First-principles data

According to r2SCAN, tetragonal Ca1 Ga2 Mg1 [P4/mmm] has a V_zz(Ca) of -1.53 ×10²¹ V/m², an EFG asymmetry parameter η at the Ca site of 0.00, an unsigned quadrupole coupling constant (QCC) of Ca of 1.51 MHz, a frequency of the uppermost Ca NQR line of 0.324 MHz, a V_zz(Mg) of -0.06 ×10²¹ V/m² and an EFG asymmetry parameter η at the Mg site of 0.00. At the r2SCAN level, Cu2PdSnSe4 [I-42m] shows a V_zz(Se) of 21.0 ×10²¹ V/m² and an EFG asymmetry parameter η at the Se site of 0.33. According to r²SCAN+rVV10, tetragonal Cd1 I6 In4 [P4/mnc] has a V_zz(Cd) of -6.71 ×10²¹ V/m², an EFG asymmetry parameter η at the Cd site of 0.00, a V_zz(In) of 1.57 ×10²¹ V/m², an EFG asymmetry parameter η at the In site of 0.68, an unsigned quadrupole coupling constant (QCC) of In of 29.4 MHz and a frequency of the uppermost In NQR line of 4.71 MHz. According to r²SCAN+U, monoclinic Cu1 O12 P3 V2 [C2] has a V_zz(Cu) of 12.6 ×10²¹ V/m², an EFG asymmetry parameter η at the Cu site of 0.77, an unsigned quadrupole coupling constant (QCC) of Cu of 67.0 MHz and a frequency of the uppermost Cu NQR line of 36.6 MHz. According to r2SCAN, rhombohedral Ca2 Pd3 Pt1 [R-3m] has a V_zz(Ca) of 0.16 ×10²¹ V/m², an EFG asymmetry parameter η at the Ca site of 0.00, an unsigned quadrupole coupling constant (QCC) of Ca of 0.154 MHz, a frequency of the uppermost Ca NQR line of 0.033 MHz, a V_zz(Pd) of -10.8 ×10²¹ V/m² and an EFG asymmetry parameter η at the Pd site of 0.10. At the r²SCAN+rVV10 level, C7H13ClOPdS [P-1] shows a V_zz(O) of -16.8 ×10²¹ V/m², an EFG asymmetry parameter η at the O site of 0.11, an unsigned quadrupole coupling constant (QCC) of O of 10.4 MHz, a frequency of the uppermost O NQR line of 3.12 MHz, a V_zz(S) of -17.4 ×10²¹ V/m² and an EFG asymmetry parameter η at the S site of 0.65. According to r2SCAN, tetragonal Sn2 Y1 Zn1 [P4/nmm] has a V_zz(Y) of 0.62 ×10²¹ V/m², an EFG asymmetry parameter η at the Y site of 0.00, a V_zz(Zn) of -1.56 ×10²¹ V/m², an EFG asymmetry parameter η at the Zn site of 0.00, an unsigned quadrupole coupling constant (QCC) of Zn of 4.60 MHz and a frequency of the uppermost Zn NQR line of 1.38 MHz. At the r²SCAN+rVV10 level, triclinic C12H24Br2FeN24O6 [P-1] shows a V_zz(Fe) of 3.97 ×10²¹ V/m², an EFG asymmetry parameter η at the Fe site of 0.54, a V_zz(Br) of -3.75 ×10²¹ V/m², an EFG asymmetry parameter η at the Br site of 0.09, an unsigned quadrupole coupling constant (QCC) of Br of 28.0 MHz and a frequency of the uppermost Br NQR line of 14.0 MHz. At the r²SCAN+U level, CeAc2NiO6 [C2/m] shows a V_zz(Ni) of 3.27 ×10²¹ V/m², an EFG asymmetry parameter η at the Ni site of 0.01, an unsigned quadrupole coupling constant (QCC) of Ni of 12.8 MHz, a frequency of the uppermost Ni NQR line of 6.41 MHz, a V_zz(Ac) of -27.7 ×10²¹ V/m² and an EFG asymmetry parameter η at the Ac site of 0.98. According to r2SCAN, monoclinic Mo1 Pt3 W1 [C2/m] has a V_zz(W) of 9.73 ×10²¹ V/m², an EFG asymmetry parameter η at the W site of 0.83 and an EFG asymmetry parameter η at the Mo site of 0.22. According to r2SCAN, orthorhombic As2 Li4 P2 Sr3 [Immm] has a V_zz(Li) of 0.047 ×10²¹ V/m², an EFG asymmetry parameter η at the Li site of 0.97, an unsigned quadrupole coupling constant (QCC) of Li of 0.045 MHz, a frequency of the uppermost Li NQR line of 0.026 MHz, a V_zz(As) of 3.06 ×10²¹ V/m² and an EFG asymmetry parameter η at the As site of 0.67. At the r²SCAN+rVV10 level, orthorhombic Ag1 Br4 Li1 Sn1 [Imma] shows a V_zz(Sn) of -2.30 ×10²¹ V/m² and an EFG asymmetry parameter η at the Sn site of 0.08. At the r2SCAN level, monoclinic Ge1 La1 Rh1 Si1 [P21/m] shows a V_zz(La) of 3.53 ×10²¹ V/m², an EFG asymmetry parameter η at the La site of 0.41, an unsigned quadrupole coupling constant (QCC) of La of 17.6 MHz, a frequency of the uppermost La NQR line of 3.70 MHz, a V_zz(Rh) of -4.46 ×10²¹ V/m² and an EFG asymmetry parameter η at the Rh site of 0.88. At the r2SCAN level, La2Ni3RhP4 [P-4m2] shows a V_zz(La) of 1.32 ×10²¹ V/m², an EFG asymmetry parameter η at the La site of 0.57, an unsigned quadrupole coupling constant (QCC) of La of 6.58 MHz, a frequency of the uppermost La NQR line of 1.36 MHz, a V_zz(Rh) of -4.70 ×10²¹ V/m² and an EFG asymmetry parameter η at the Rh site of 0.00. According to r2SCAN, orthorhombic Ag1 F8 Li2 Sn1 [Cmmm] has a V_zz(Sn) of -6.52 ×10²¹ V/m² and an EFG asymmetry parameter η at the Sn site of 0.73. According to r2SCAN, tetragonal Al2 Co1 Ir2 Ni1 V2 [P-4m2] has a V_zz(V) of 0.65 ×10²¹ V/m², an EFG asymmetry parameter η at the V site of 0.54, an unsigned quadrupole coupling constant (QCC) of V of 0.822 MHz, a frequency of the uppermost V NQR line of 0.171 MHz, a V_zz(Co) of 1.23 ×10²¹ V/m² and an EFG asymmetry parameter η at the Co site of 0.00.